First-principles data

titanium tantalum nitride (TiTa<sub>63</sub>N<sub>64</sub>) (Fm-3m) by r2SCAN meta-GGA -> cell volume per atom 10.7 Å^3/atom
lithium calcium neptunium oxide (LiCaNpO<sub>5</sub>) (C2/c) by r2SCAN meta-GGA -> cell volume per atom 13.9 Å^3/atom